First-principles data

[r2SCAN meta-GGA] Ti4GaSb (P4/mcc): ρλ along the worst axis = 26.1 ×10⁻¹⁶ Ω m²
[PBEsol+DMFT at 600 K with a fixed double counting, paramagnetic] Mg4HfPd15 (P4/mmm): gap in the paramagnetic DMFT spectral function = 0.0 eV, mass renormalisation factor within DMFT = 1.04, electronic specific heat coefficient γ per formula unit from dynamical mean-field theory = 25.9 mJ/(mol K²), largest equal-time local moment ⟨m_z²⟩^(1/2) from dynamical mean-field theory (DMFT) = 0.72 Bohr magnetons, maximum persistent local moment μ_loc (one Cartesian component, paramagnetic DMFT) = 0.05 Bohr magnetons
[r2SCAN meta-GGA] lutetium nickelate (P21/c), (010) surface, terminated by 2 O, with Lu beneath: μ_loc (topmost Ni atoms) = 0.86 Bohr magnetons
[optB86b-vdW] InS3 (P1) (remark: doubtful: it includes the strain energy of another functional's geometry): ΔHf = -0.38 eV per atom
[DFT-LDA] NbRu (Cmmm): average DOS within approximately ±0.2 eV of the Fermi level = 1.020 states/eV per atom, Fermi velocity averaged over the Fermi surface = 4.191 10⁵ m/s
[r2SCAN meta-GGA] ErTi2Ga4 (I4/mmm): plasma energy = 2.75 eV, root-mean-square Fermi velocity = 3.15 ×10⁵ m/s, product of resistivity and mean free path = 21.9 ×10⁻¹⁶ Ω m², smallest principal plasma frequency = 2.63 eV, Drude plasma energy (maximum over directions) = 2.98 eV, resistivity scaling figure of merit ρλ for the best axis = 19.8 ×10⁻¹⁶ Ω m²
[r2SCAN+rVV10] SiO2(110) (I-42d)/TiS3(001): shortest interfacial contact distance = 1.97 Å
[r2SCAN meta-GGA] La2O2(SeO4) (C2/c): K/G = 2.66, longitudinal sound velocity = 5.32 km s⁻¹, transverse sound velocity = 2.66 km s⁻¹, average sound speed v_avg = 2.99 km s⁻¹, Debye temperature TD = 365 K, lower limit of lattice thermal conductivity = 1.0 W/m·K
[r2SCAN+rVV10] amorphous Al-B-O (cation ratio Al:B = 60:40) (remark: a learned potential made the glass; this method failed its lab check; its conductivities tend to be low): Allen–Feldman thermal conductivity κAF at T = 100 K = 0.441 W/m·K, Allen–Feldman thermal conductivity κAF at T = 150 K = 0.661 W/m·K, Allen–Feldman thermal conductivity κAF at T = 200 K = 0.827 W/m·K, Allen–Feldman thermal conductivity κAF at T = 250 K = 0.950 W/m·K, Allen–Feldman thermal conductivity κAF at T = 400 K = 1.16 W/m·K, Allen–Feldman thermal conductivity κAF at T = 500 K = 1.24 W/m·K
[strained cells' levels (r2SCAN, without spin-orbit coupling)] SnS2 (Fd-3m): electron deformation potential = 1.9 eV
[r2SCAN meta-GGA] HfSi4C5 (R3m): conduction-band effective mass = 0.49 m0
[HSE06 hybrid DFT] HfZr2C3 (P3m1), (0001)-plane biaxial strain: +1.6%: minimum optical phonon frequency ω_min at the Γ point (imaginary modes negative) = 86.09 1/cm
[r2SCAN meta-GGA] K2PtPaO6 (Fm-3m): bare Drude plasma energy = 2.43 eV, energy of the lowest-lying plasmon = 1.01 eV, interband absorption edge = 3.49 eV, width of the transparent window on the high-energy side of the plasmon = 2.47 eV, total solar absorptance of an opaque surface = 80 %, daylight transmittance of a 10 nm film = 94 %
[r2SCAN+rVV10] InSb(100)/CdZnTe2(001) [zincblende (100)], coincidence cell 4: shortest interfacial contact distance = 2.59 Å
[r2SCAN+SOC] LaPdZnGe2 (I-4m2): V/N = 19.3 Å³ per atom
[r2SCAN with spin–orbit coupling] barium zinc niobate (P-3m1), valence-band holes: S (300 K, doping 1e+18 cm⁻³) = 729 uV/K, S (300 K, doping 1e+19 cm⁻³) = 532 uV/K, S (300 K, doping 1e+20 cm⁻³) = 341 uV/K, S (300 K, doping 1e+21 cm⁻³) = 178 uV/K
[r2SCAN meta-GGA] Ta3W (P2/m): average QTAIM atomic volume of Ta = 16.7 Å^3, average QTAIM atomic volume of W = 19.6 Å^3
[r2SCAN meta-GGA] Sc2MgPd4Al (P4/mmm), (101) surface, terminated by a half layer of Pd, with MgAl, 2 Pd and 2 Sc beneath: electron work function = 4.05 eV
[r2SCAN+rVV10] Ru4H3BC12O12 (Cm): electron effective mass at 11° from the normal to the bc plane = 5.8 m0, b-axis electron effective mass = 15 m0, effective mass mn* for electrons 11° away from the c axis = 34 m0
[HSE06 hybrid DFT] LiAm2O3 (Immm): calculated bandgap energy = 0.00 eV
[r2SCAN+rVV10] C11H11CuNO7 (P-1): V/N = 9.2 Å³ per atom
[r2SCAN+rVV10] TaN(11-20) (P-62m)/Sn(101): shortest interfacial contact distance = 2.20 Å
[r2SCAN+U+rVV10] Cs3CoCl5 (I4/mcm), (100) surface, Cs-terminated, with 2 Cl beneath: vertical relaxation of surface cesium (negative towards the centre of the slab) = 0.03 Å
[r2SCAN with spin–orbit coupling] ZnIn2SnSb4 (I-42m) (remark: The undoped crystal's own electrons and holes change the coefficient by 10 μV/K or more up to 10¹⁹ per cm³ at 300 K, up to 10¹⁹ at 600 K and up to 10²⁰ at 900 K, and the second set's often at heavier doping and lower temperature too. Those values, of which some even have their sign reversed, hang on the gap, and on giving electrons and holes the same relaxation time. r2SCAN usually makes a gap too narrow. HSE06 gives these bands a gap of 0.22 eV): S_undoped(300 K) = -84 uV/K, S_undoped(600 K) = -98 uV/K, S_undoped(900 K) = -89 uV/K
[HSE06 hybrid DFT] Ca3CdZnAs2S2 (P21/m): calculated bandgap energy = 1.67 eV
[r2SCAN+rVV10 shifted to the HSE06 gap] Sr3BrCl5 (C2/m): threshold energy for direct absorption of 1 per micrometer = 6.58 eV, calculated absorption edge offset above Eg = 0.30 eV, threshold energy for direct absorption of 10 per micrometer = 7.30 eV, direct-transition absorption coefficient α(589 nm) = 0.00 per μm, theoretical maximum power conversion efficiency of a 0.5 μm thick solar cell from direct absorption = 0.0 %
[r2SCAN with HSE06's opening] amorphous SiO2/largely crystalline HfO2 with an oxide layer of 75% Dy and 25% Sm (remark: a learned potential made the glass; 4f levels left out): calculated Eg(slab) = 5.000 eV
[HSE06 hybrid DFT] Sc4SBr6 (Pbam): calculated bandgap energy = 0.00 eV
[r2SCAN with spin–orbit coupling] CoNi12Ga3 (P4/mmm): magnetic polarization J (spin only) = 0.49 T
[GGA-PBEsol] ZnSc2O4 spinel: ΔHf = -2.98 eV per atom
[r2SCAN meta-GGA] KAgSeF6 (P312): principal component of the electric field gradient at the selenium site = -0.60 ×10²¹ V/m², Se-site field-gradient asymmetry parameter = 0.00, principal component of the electric field gradient at the fluorine site = 12.7 ×10²¹ V/m², F-site field-gradient asymmetry parameter = 0.28
[r2SCAN with HSE06 band edges] Al on AlSb(110) (remark: this method failed a lab check: a barrier's change between two contacts on one III–V crystal; this method failed a lab check: a barrier's change between two nitrides or other such compounds on Si or Ge): barrier height ΦBn = 0.90 eV, barrier height ΦBp = 0.68 eV